Compound & Space group & Theory & Remark & Result \\
\hline
Mg2ZrS3O & Cm & PBEsol & - & cell volume V (Z = 2) 290.6 Å³ \\
ZnCd5Se5Te & Cm & PET-MAD-S 1.6 (machine-learned potential) & - & conventional cell volume (Z = 2) 688.7 Å³ \\
TiSe & P63/mmc & PBEsol & - & volume of the unit cell 65.92 Å³; number of atoms in the cell 4; volume per atom 16.48 Å³ \\
GaAlBiSb & Cc & r2SCAN & - & volume of the unit cell 489.5 Å³; number of formula units Z 4 \\
MnInF6 & R-3m & PBEsol & doubtful & cell volume (hexagonal axes) 282.8 Å³; number of atoms in the cell 24 \\
SrAl2SnO6 & P4/mmm & mBEEF & - & unit cell volume (10 atoms) 102.3 Å³; volume per atom 10.23 Å³ \\
InGaAl2N4 & Pm & PBE & - & conventional cell volume (8 atoms) 97.20 Å³ \\
Cr4GaB4 & Immm & r2SCAN & - & cell volume (Z = 4) 333.7 Å³ \\
Ni6In2C & Fm-3m & HSE06 & - & unit cell volume (36 atoms) 425.5 Å³ \\
FeCoIn & I4mm & r2SCAN & - & cell volume V 87.18 Å³; number of formula units Z 2; volume per atom 14.53 Å³ \\
Sc2TeO6 & P321 & r2SCAN & - & conventional cell volume 318.9 Å³; number of atoms in the cell 27 \\
kesterite-type Cu2ZnSiS4 & - & r2SCAN & - & unit cell volume 286.7 Å³; number of formula units Z 2; volume per atom 17.92 Å³ \\
TaNbRh4Al6 & I4/mmm & LDA & - & cell volume 335.0 Å³; number of atoms in the cell 24 \\
Sr23Ca8InO32 & P4/mmm & r2SCAN0 & - & unit-cell volume 1032 Å³; number of formula units Z 1; volume per atom 16.12 Å³ \\
TiMo2AlC2 MAX phase & - & r2SCAN & - & volume of the unit cell 144.8 Å³; number of atoms in the cell 12 \\
Ca2Hg2SiGe & P-6m2 & HSE06 & - & conventional cell volume (6 atoms) 144.6 Å³ \\
Nb2CoIrNi8 & P-4m2 & r2SCAN & - & unit cell volume (12 atoms) 143.1 Å³ \\
CaAg2GeSi & I4mm & r2SCAN & - & conventional cell volume (Z = 2) 196.8 Å³ \\
Y17Zr6WO36 & P1 & r2SCAN & - & conventional cell volume 866.4 Å³; number of formula units Z 1 \\
AlB2P2As & I-4m2 & PBEsol & - & cell volume 179.9 Å³; number of atoms in the cell 12 \\
CdY4Zn2Al & R-3m & PBEsol & - & unit cell volume (hexagonal axes, 24 atoms) 551.6 Å³; volume per atom 22.98 Å³ \\
Nb7Ru & Im-3m & HISS & - & volume of the unit cell 273.4 Å³; number of formula units Z 2 \\
Cu3WSe5 & P3 & r2SCAN+rVV10 & - & volume of the conventional unit cell (Z = 8) 1453 Å³ \\
Sr3Mn2MoO9 & P63/mmc & PBE+U & - & conventional cell volume (30 atoms) 389.4 Å³ \\